Calculated properties

Task: estimate the HSE06 with spin-orbit coupling where it matters, at 300 K result for Pb6SiO8 (F-43m).
Answer: electron density-of-states effective mass (HSE06) 1.31 m_0

Task: estimate the HSE06 with spin-orbit coupling where it matters, at 300 K result for rhombohedral Ge1 In1 Se1 (R-3m).
Answer: electron density-of-states effective mass (HSE06) 0.10 m_0